First-principles data

| Crystal | Space group | System | Theory | Remark | top zone-centre optical mode [1/cm] |
|---|---|---|---|---|---|
| D022 Pd₃V | I4/mmm, #139 | +4.5% shear strain between [100] and [001] | SevenNet-l3i5 (machine-learned potential) | without LO-TO splitting | 232 |
| tetragonal GaGeNaO₄ | I4̄, #82 | - | PBEsol+D3(BJ) | doubtful: it relaxed to a cell whose proportions differ from the given one's by over 8%; without LO-TO splitting | 771 |
| monoclinic CdMg₆Pd₄Si₄Zn | Cm, #8 | - | SevenNet-l3i5 (machine-learned potential) | without LO-TO splitting | 332 |
| trigonal CV₂ | P3̄m1, #164 | -2.4% uniaxial strain along [11-20] | PET-MAD-S 1.6 (machine-learned potential) | without LO-TO splitting | 718 |
| La3YS6 | P3m1 | -1.5% biaxial strain in the (11-20) plane, other dimensions held | PBEsol | without LO-TO splitting | 302 |
| rhombohedral HIOZr | R3̄m, #166 | at 4 GPa | rVV10 | without LO-TO splitting | 1254 |
| rhombohedral MoPd₄ | R3̄m, #166 | +1.5% biaxial strain in the (0001) plane | SevenNet-0 (machine-learned potential) | without LO-TO splitting | 248 |
| tetragonal MoTa₈ | I4/mmm, #139 | - | SevenNet-l3i5 (machine-learned potential) | without LO-TO splitting | 168 |
| NiAs-type TeTi | - | - | PBEsol | without LO-TO splitting | 245 |
| monoclinic Ag₃Au₂ | C2/m, #12 | - | EAM (force field) | without LO-TO splitting | 165 |
| trigonal Ag₂PbSe₂ | P3̄m1, #164 | - | PBEsol | without LO-TO splitting | 165 |
| cubic AsRhSr | P2₁3, #198 | - | MACE-MPA-0 (machine-learned potential) | without LO-TO splitting | 240 |
| rhombohedral CoMnNi₂ | R3̄m, #166 | - | PBEsol | without LO-TO splitting | 290 |
| rhombohedral Li₃SSbSe₃ | R3m, #160 | - | SevenNet-0 (machine-learned potential) | without LO-TO splitting | 369 |
| tetragonal Ge₆SiSn | I4̄, #82 | - | PBEsol | without LO-TO splitting | 363 |
| trigonal AsNOTh₂ | P3m1, #156 | +1.5% biaxial strain in the (0001) plane | r2SCAN | without LO-TO splitting | 495 |